Simulation summary

r2SCAN meta-GGA run on rosiaite-type SrSb2O6 finished: shear modulus of elasticity = 50 GPa, modulus of elasticity = 130 GPa
SevenNet-l3i5 (machine-learned potential) run on CaHOF (R3m), +0.8% biaxial strain in the (0001) plane finished: softest optical mode frequency at q = 0 (negative if unstable) = 221.0 1/cm
r²SCAN+rVV10 run on 2L-NiTe2 finished: interfacial normal stiffness = 94.1 GPa/nm, tangential interface stiffness (Kt) = 12.7 GPa/nm, van der Waals gap (nucleus to nucleus) = 2.77 Å
r2SCAN meta-GGA run on hexagonal Sc5CoSn3 (P63/mcm) finished: formation energy = -0.63 eV atom⁻¹
r²SCAN+rVV10 run on cubic Ba6Sn2OS (Fm-3m) finished: principal component of the electric field gradient at the sulfur site = 0.00 ×10²¹ V/m²
rev-vdW-DF2+U run on rhombohedral NaAlPb2O6 (R3) finished: conduction-band effective mass = 0.28 m_e
PET-OMat-S (machine-learned potential) run on cubic Mn2CrSn (F-43m) finished: softest optical mode frequency at q = 0 (negative if unstable) = 158.3 1/cm
HSE06 + SOC run on tetragonal ZnSnP2 (P-4m2) finished: thermopower of the undoped material at 600 K assuming DOS-proportional scattering = -944 μV/K, thermopower of the undoped material at 900 K assuming DOS-proportional scattering = -648 μV/K
r²SCAN0 run on ZnTe (remark: of the electrons alone, at long wavelengths) finished: index of refraction = 2.63, Δn = 0.000; vs expt.: refractive index = 2.8 (zincblende, at 1030 nm)
r²SCAN+U run on tetragonal LaMnAlO4 (I4mm) finished: net magnetic moment μ = 0.00 μB per atom
r2SCAN meta-GGA run on orthorhombic BeSnN2 (Pna21), absolute temperature 300 K finished: lattice thermal conductivity along the a axis = 17 W/(m K), lattice thermal conductivity along [010] = 22 W/(m K), κL along c = 22 W/(m K)
HSE06 hybrid DFT run on Sc5PTe5 (C2/m) finished: calculated band gap including spin-orbit coupling = 0.00 eV